We ran r²SCAN on orthorhombic RbNaMgP2O7 (space group Pna21, no. 33) and found that its zz component of the Rb electric-field-gradient tensor in its principal axis system is 6.12 ×10²¹ V/m², its EFG asymmetry (Rb) is 0.11, its magnitude of the Rb quadrupole coupling constant is 19.8 MHz, its highest Rb NQR frequency is 9.90 MHz, its zz component of the Na electric-field-gradient tensor in its principal axis system is 0.74 ×10²¹ V/m² and its EFG asymmetry (Na) is 0.54. When Ti4FeSb2 (space group I4/mcm) is calculated with r²SCAN, the zz component of the Ti electric-field-gradient tensor in its principal axis system is 2.62 ×10²¹ V/m², the EFG asymmetry (Ti) is 0.24, the magnitude of the Ti quadrupole coupling constant is 15.6 MHz, the highest Ti NQR frequency is 3.33 MHz, the zz component of the Fe electric-field-gradient tensor in its principal axis system is 2.74 ×10²¹ V/m² and the EFG asymmetry (Fe) is 0.00. When ThMn2Si2 (space group I4/mmm) is calculated with r²SCAN, the zz component of the Th electric-field-gradient tensor in its principal axis system is -0.37 ×10²¹ V/m², the EFG asymmetry (Th) is 0.00, the magnitude of the Th quadrupole coupling constant is 27.5 MHz, the highest Th NQR frequency is 8.25 MHz, the zz component of the Mn electric-field-gradient tensor in its principal axis system is -1.98 ×10²¹ V/m² and the EFG asymmetry (Mn) is 0.00. When K4AgCd3F12 (space group Im-3m) is calculated with r²SCAN, the zz component of the K electric-field-gradient tensor in its principal axis system is 0.25 ×10²¹ V/m², the EFG asymmetry (K) is 0.98, the magnitude of the K quadrupole coupling constant is 0.367 MHz, the highest K NQR frequency is 0.211 MHz, the zz component of the Ag electric-field-gradient tensor in its principal axis system is 27.3 ×10²¹ V/m² and the EFG asymmetry (Ag) is 0.00.